When orthorhombic RbY2CuS4 (Cmcm, orthorhombic) is calculated with r2SCAN meta-GGA, the entropy of lattice vibrations at 50 K is 27.2 J/(mol K), the entropy of lattice vibrations at 100 K is 88.0 J/(mol K), the entropy of lattice vibrations at 200 K is 190.4 J/(mol K), the entropy of lattice vibrations at 298 K is 262.4 J/(mol K), the entropy of lattice vibrations at 600 K is 396.0 J/(mol K) and the entropy of lattice vibrations at 1000 K is 496.8 J/(mol K). We ran r2SCAN meta-GGA on monoclinic Ni3Pt (C2/m, monoclinic) and found that its energy above the hull (EAH) is 24 meV per atom, its cohesive energy (E_coh) is 4.98 eV/atom, its total density of states (TDOS) at E_F is 0.75 per eV per atom, its bare linear specific-heat coefficient γ_b is 7.04 mJ/(mol K²), its D_calc is 12.83 g/cm3 and its formation enthalpy with spin-orbit coupling is -0.065 eV/atom. We ran r2SCAN meta-GGA on MnFe5Ge3 (P-31m) and found that its energy above the hull (EAH) is 106 meV per atom, its cohesive energy (E_coh) is 4.23 eV/atom, its total density of states (TDOS) at E_F is 0.60 per eV per atom, its bare linear specific-heat coefficient γ_b is 12.78 mJ/(mol K²) and its D_calc is 8.10 g/cm3. We ran r2SCAN meta-GGA on orthorhombic LiCaVO4 (Cmcm, orthorhombic) and found that its C_V at 50 K is 16.1 J/(mol K), its C_V at 100 K is 52.5 J/(mol K), its C_V at 200 K is 104.3 J/(mol K), its C_V at 298 K is 130.2 J/(mol K), its C_V at 600 K is 159.6 J/(mol K) and its C_V at 1000 K is 168.7 J/(mol K). We ran r2SCAN meta-GGA on monoclinic Hf4BSe5 (C2/m, monoclinic) and found that its energy above the hull (EAH) is 39 meV per atom, its cohesive energy (E_coh) is 5.80 eV/atom, its total density of states (TDOS) at E_F is 0.25 per eV per atom, its bare linear specific-heat coefficient γ_b is 5.9 mJ/(mol K²), its D_calc is 8.67 g/cm3 and its formation enthalpy with spin-orbit coupling is -1.367 eV/atom. When Zr2CoPd (Amm2) is calculated with r2SCAN meta-GGA, the energy above the hull (EAH) is 65 meV per atom, the cohesive energy (E_coh) is 5.49 eV/atom, the total density of states (TDOS) at E_F is 0.70 per eV per atom, the bare linear specific-heat coefficient γ_b is 6.56 mJ/(mol K²) and the D_calc is 8.13 g/cm3. We ran r2SCAN meta-GGA on monoclinic NiRhIr (C2/m, monoclinic) and found that its energy above the hull (EAH) is 49 meV per atom, its cohesive energy (E_coh) is 5.71 eV/atom, its total density of states (TDOS) at E_F is 1.30 per eV per atom, its bare linear specific-heat coefficient γ_b is 9.21 mJ/(mol K²), its D_calc is 15.11 g/cm3 and its formation enthalpy with spin-orbit coupling is 0.017 eV/atom. We ran r2SCAN meta-GGA on tetragonal BaFeRuAs2 (I-4m2, tetragonal) and found that its energy above the hull (EAH) is 58 meV per atom, its cohesive energy (E_coh) is 4.44 eV/atom, its total density of states (TDOS) at E_F is 0.21 per eV per atom, its bare linear specific-heat coefficient γ_b is 2.50 mJ/(mol K²) and its D_calc is 6.97 g/cm3.